First-principles data

Ba4BiP2 (I-42d) was studied in r2SCAN+rVV10, where its total spin moment (SOC included) equals 0.00 μB per formula unit. Within r2SCAN meta-GGA, La2YRh4Sb3 (P-4m2) is found to have a total spin moment (SOC included) of 0.89 μB per formula unit. Hf5RhSb2 (I4/mcm) was studied in r2SCAN meta-GGA, where its total spin moment (SOC included) equals 0.17 μB per formula unit. Within r2SCAN meta-GGA, Y5Zn2Bi (I4/mcm) is found to have a total spin moment (SOC included) of 0.35 μB per formula unit. Within r2SCAN meta-GGA, BiMgRh2O6 (R3) is found to have a total spin moment (SOC included) of 0.66 μB per formula unit. Within r2SCAN meta-GGA, Sr2NiIr3Ge4 (P-4m2) is found to have a total spin moment (SOC included) of 0.10 μB per formula unit. Within r2SCAN+rVV10, PtZr6Cl15 (Im-3m) is found to have a total spin moment (SOC included) of 0.90 μB per formula unit. Sr6AuN (C2/m) was studied in r2SCAN+rVV10, where its total spin moment (SOC included) equals 0.39 μB per formula unit. Within r2SCAN meta-GGA, ScZr2Au3 (Cmmm) is found to have a total spin moment (SOC included) of 1.26 μB per formula unit. Ta2SeS3 (P-6m2) was studied in r2SCAN+rVV10, where its total spin moment (SOC included) equals 0.89 μB per formula unit. Cs4RbU3O12 (Im-3m) was studied in r2SCAN meta-GGA, where its total spin moment (SOC included) equals 0.00 μB per formula unit. Y5ZnBi2 (Pnma) was studied in r2SCAN+rVV10, where its total spin moment (SOC included) equals 1.00 μB per formula unit. K2CdNpO6 (Fm-3m) was studied in r2SCAN meta-GGA, where its total spin moment (SOC included) equals 0.35 μB per formula unit. Ti2IrAl (F-43m) was studied in r2SCAN meta-GGA, where its total spin moment (SOC included) equals 2.03 μB per formula unit. Ni12Al3Sn (P4/mmm) was studied in r2SCAN meta-GGA, where its total spin moment (SOC included) equals 2.82 μB per formula unit. Within r2SCAN meta-GGA, Ba4RhSn (C2/c) is found to have a total spin moment (SOC included) of 0.90 μB per formula unit.